[r²SCAN] PbLiCsF6 in P312: volume = 19.1 Å³ per atom
[r²SCAN+rVV10] SrAtF in P4/nmm: distance to the next valence band = 0.00 eV
[r²SCAN+SOC] half-Heusler RhScTe, holes in the valence band (remark: The undoped crystal's own electrons and holes change the coefficient by 10 μV/K or more up to 10¹⁹ per cm³ at 900 K, and the second set's often at heavier doping and lower temperature too. Those values hang on the gap, and on giving electrons and holes the same relaxation time. r2SCAN usually makes a gap too narrow. HSE06 gives these bands a gap of 0.91 eV): highest power factor over relaxation time (with a coefficient of at least 100 microvolt per K, 300 K) = 5.8 ×10¹⁰ W/(m K² s), highest power factor over relaxation time (with a coefficient of at least 100 microvolt per K, 600 K) = 21 ×10¹⁰ W/(m K² s)
[r²SCAN] Mg3B7O13F in R3c, at 600 K: frequency below which heat is carried in 100 nm grains (50%) = 109 cm-1, frequency below which heat is carried in 100 nm grains (90%) = 336 cm-1
[r²SCAN-L] ordered W0.5Mo0.5S2, 2D form: ionization potential = 5.85 eV
[PBEsol] TaTi2ZrN4 in P2/m: bulk modulus = 298 GPa
[r²SCAN] LuN in Fm-3m: energy of formation = -2.07 eV per atom [measured: formation enthalpy = -339 kJ/mol (rock salt)]
[r²SCAN+rVV10] ScAs(100)/AgAuF4(100) junction: shortest distance across = 1.85 Å, interface dipole = -2.85 eV
[HSE06] Ba2ZnB6O12 in P-1: electronic permittivity = 2.69, refractive index = 1.64, birefringence = 0.117, reflectance below the gap = 0.059, electronic polarisability = 22.3 Å³ per formula unit
[r²SCAN+rVV10] tetragonal AgTmTe2: distance to the next valence band = 0.17 eV
[r²SCAN shifted to the HSE06 gap] Cs2Mo5O16 in C2/c: refractive index at 589 nm (along b) = 2.10, refractive index at 589 nm (at 6° from a) = 2.12, refractive index at 589 nm (nearly perpendicular to the ab plane) = 2.15
[HSEsol] MgRaPH in P3m1, ε_biax = -0.5% in the (0001) plane: lowest optical phonon at the zone centre (negative if imaginary) = 126.7 cm⁻¹
[B3LYP] In3AgK2Se6 in C2/c: lattice constant a = 12.093 Å, lattice constant b = 12.042 Å, lattice constant c = 21.827 Å, cell angle β = 98.35 degrees
[r²SCAN shifted to the HSE06 gap] Nb2SrFr2O7 in C2/m: refractive index at long wavelengths = 2.06, electronic permittivity = 4.23, refractive index at 589 nm = 2.11, birefringence at long wavelengths = 0.075, birefringence at 589 nm = 0.079, Abbe number = 26
[r²SCAN+rVV10 with HSE06 band edges] PbF2(111) covered by W(110): electron barrier = 2.44 eV
[r²SCAN+rVV10 with HSE06 band edges] Tl2GeSe3 in P-1, N(Se), crystallographic site 2i, (x, y, z) = (0.22, 0.97, 0.49) (remark: further charges may be stable): transition level above valence band (0/-1) = 0.09 eV, transition level below conduction band (0/-1) = 1.51 eV
[r²SCAN] GaAu2Cu2 in C2/c (remark: metallic, and in good metals electrons carry most of the heat): bulk over shear modulus = 5.23, longitudinal sound speed = 3.65 km/s, transverse sound speed = 1.42 km/s, mean sound speed = 1.61 km/s, Debye temperature = 196 K, minimum lattice thermal conductivity = 0.60 W/(m K)
[r²SCAN] Zn2PN3 in Cmc2_1: band gap's slope at 300 K (by thermal expansion) = -0.10 meV/K, band gap's zero point shift (by thermal expansion) = -58 meV, band gap's shift at 300 K (by thermal expansion) = -73 meV
[r²SCAN] AlZnLa in Imma: wavelength (dip in reflectance) = 660 nm, reflectance (dip in reflectance) = 62 %
[AM05] PdLa2As2 in P6_3/mmc: reflectance at 589 nm = 40.52 %, refractive index at 589 nm = 3.554, extinction coefficient at 589 nm = 1.778, refractive index at 193 nm = 1.570, extinction coefficient at 193 nm = 2.241
[HSE06+SOC] Ca3C3Se in P-6m2, holes in the valence band: Seebeck coefficient at 600 K (doping 1e+18 per cm³) = 597 μV/K, Seebeck coefficient at 600 K (doping 1e+19 per cm³) = 401 μV/K, Seebeck coefficient at 600 K (doping 1e+20 per cm³) = 216 μV/K, Seebeck coefficient at 600 K (doping 1e+21 per cm³) = 76 μV/K
[r²SCAN+rVV10] NaB3H8 in Pmmn: energy above hull = 62 meV/atom, cohesive energy = 3.43 eV/atom, density = 1.04 g/cm³
[r²SCAN] Hg4BaK in Imm2: plasma frequency = 3.16 eV, rms Fermi velocity = 4.32 ×10⁵ m/s, resistivity times mean free path = 23.7 ×10⁻¹⁶ Ω m², lowest plasma frequency = 2.99 eV, highest plasma frequency = 3.29 eV, resistivity times mean free path along best axis = 23.3 ×10⁻¹⁶ Ω m²
[r²SCAN] AgPd7Ge2 in I4/mmm: electrons per atom (filled shells, Pd 4d) = 9.3, band centre from the Fermi level (filled shells, Pd 4d) = -2.87 eV, electrons per atom (filled shells, Ag 4d) = 9.8, band centre from the Fermi level (filled shells, Ag 4d) = -4.16 eV, electrons per atom (filled shells, Ge 4s) = 1.4, band centre from the Fermi level (filled shells, Ge 4s) = -9.53 eV
[r²SCAN+rVV10] Pm-3m ScAl3(111) on P4/mmm PdHg(110): work of separation = 2.43 J/m², shortest distance across = 2.47 Å, contact potential = -0.11 eV
[r²SCAN] AuPt2PdSc4 in R-3m: plasma frequency = 5.37 eV, rms Fermi velocity = 6.01 ×10⁵ m/s, resistivity times mean free path = 10.8 ×10⁻¹⁶ Ω m², lowest plasma frequency = 5.31 eV, highest plasma frequency = 5.40 eV, resistivity times mean free path along best axis = 10.7 ×10⁻¹⁶ Ω m²
[r²SCAN+rVV10] amorphous Si43Y26Al24B7 oxynitride with 20% N (remark: a learned potential made the glass): harmonic heat capacity (100 K) = 0.219 J/(g K), harmonic heat capacity (150 K) = 0.347 J/(g K), harmonic heat capacity (200 K) = 0.454 J/(g K), harmonic heat capacity (250 K) = 0.541 J/(g K), harmonic heat capacity (300 K) = 0.612 J/(g K), harmonic heat capacity (400 K) = 0.715 J/(g K)
[r²SCAN] Na2Mo2O11Se2 in C2/c: electronic permittivity = 3.75, refractive index = 1.94, birefringence = 0.279, reflectance below the gap = 0.102, electronic polarisability = 26.2 Å³ per formula unit, highest polar longitudinal frequency = 991 cm-1
[r²SCAN] Au2Pd6Ti in C2/m: field gradient Vzz (Ti) = -0.77 ×10²¹ V/m², field gradient's asymmetry (Ti) = 0.80, quadrupole coupling size (Ti) = 4.60 MHz, highest NQR line (Ti) = 0.917 MHz
[r²SCAN] ordered Sr0.5Ca0.5GeN2 in I-4 (remark: without LO-TO splitting): top optical phonon = 781 cm⁻¹
[r²SCAN with HSE06 band edges] Sr2(CN2)Cl2 in C2/m, N on Cl's site (remark: further charges may be stable): unpaired electrons (charge +1) = 1, unpaired electrons (charge 0) = 2, unpaired electrons (charge -1) = 1, unpaired electrons (charge -2) = 0.00
[r²SCAN+U+rVV10 shifted to the HSE06 gap] VSn2Br6 in P2_1/c: refractive index at 589 nm (along b) = 2.33, refractive index at 589 nm (perpendicular to the ab plane) = 2.35, refractive index at 589 nm (along a) = 2.38